Calculated properties

We ran DFT-r2SCAN on MgSnSb2 in I-42d and found that its Frohlich binding (hole) is 3 meV and its Frohlich binding (electron) is 2 meV.

When Hg4S2SeTe in P-4m2 is calculated with DFT-PBEsol (remark: metallic, and in good metals electrons carry most of the heat; the lattice part leaves out scattering by electrons, so may be too high), the lowest optical phonon at the zone centre (negative if imaginary) is 15.14 cm⁻¹, the mean lattice thermal conductivity at 300 K is 0.483 W/(m K), the lattice thermal conductivity across the c axis at 300 K is 0.546 W/(m K), the lattice thermal conductivity along the c axis at 300 K is 0.357 W/(m K) and the mean lattice thermal conductivity at 300 K with a single isotope of each element is 0.484 W/(m K).

When ZrVMn4 in R3m is calculated with DFT-r2SCAN, the field gradient Vzz (Zr) is -2.64 ×10²¹ V/m², the field gradient's asymmetry (Zr) is 0.00, the quadrupole coupling size (Zr) is 11.2 MHz, the highest NQR line (Zr) is 3.36 MHz, the field gradient Vzz (V) is -0.45 ×10²¹ V/m² and the field gradient's asymmetry (V) is 0.00.

We ran DFT-HSE06 on the H_i-H_i complex in hexagonal lanthanum oxide in P-3m1 and found that its binding energy (positive if they attract) (H_i(+1) + H_i(+1) → H_i–H_i(+2)) is 0.19 eV, its binding energy (positive if they attract) (H_i(-1) + H_i(+1) → H_i–H_i(0)) is 0.50 eV and its binding energy (positive if they attract) (H_i(-1) + H_i(-1) → H_i–H_i(-2)) is -0.11 eV.

When CaCuScSeS2 in Cmcm is calculated with DFT-HSE06, the computed band gap is 1.69 eV.

When NbMoGaC in P-3m1 is calculated with DFT-r2SCAN, the elastic constant (C11) is 309 GPa, the elastic constant (C12) is 105 GPa, the elastic constant (C13) is 162 GPa, the elastic constant (C33) is 293 GPa, the elastic constant (C44) is 146 GPa and the elastic constant (C14) is -6.6 GPa.

When CuPO3 in R-3 is calculated with DFT-r2SCAN, the volume is 15.4 Å³ per atom.

When Heusler NdCu2In is calculated with DFT-r2SCAN, the wavelength (dip in reflectance) is 390 nm and the reflectance (dip in reflectance) is 43 %.

When LaEuCoH6 in F-43m is calculated with DFT-HSE06, the computed gap of one spin is 3.30 eV.

We ran M08-HX on Mg2PbSnTe4 in P2/m and found that its computed band gap is 2.52 eV.

We ran r2SCAN with HSE06 band edges on C on N's site in Sr2CaBN3 in P4/mmm (site 2h at 0.5 0.5 0.34, in the growth that favours it most) and found that its formation energy with Fermi level at valence band top (charge 0) is 2.23 eV and its formation energy with Fermi level at valence band top (charge -1) is 2.23 eV.

When amorphous silicon aluminum oxynitride (Al/(Si+Al) = 0.18, N/(N+O) = 0.67) is calculated with DFT-r2SCAN (remark: a learned potential made the glass), the static dielectric constant is 8.095.